crystal & symmetry & functional & result \\
\hline
Pb2SeTe & Cm & PET-OMat-S (machine-learned potential) & unit cell volume 784.5 Å³; number of formula units Z 6 \\
HfTaAu & #129 & HSE06 hybrid DFT & cell volume V (Z = 2) 113.8 Å³ \\
CaSi$_{2}$Se$_{2}$ & #164 & r²SCAN+rVV10 & volume of the conventional unit cell (Z = 1) 122.2 Å³ \\
Al$_{3}$As$_{2}$Sb & #156 & GGA-PBEsol & unit cell volume 149.8 Å³; number of atoms in the cell 6 \\